Computed values

Calculations on I4/mmm Sr3Ti2O7(001) on Fd-3m ZnGa2O4(100) with r2SCAN+rVV10 yield a work of separation W_sep of 1.68 J/m2, a shortest interfacial contact distance of 1.92 Å and an interface dipole barrier of -4.09 eV.
With r2SCAN+rVV10, we obtain for Pbam Pb3O4(100) on F-43m SiGe(110) a work of separation W_sep of 2.29 J/m2, a shortest interfacial contact distance of 1.62 Å and an interface dipole barrier of 0.20 eV.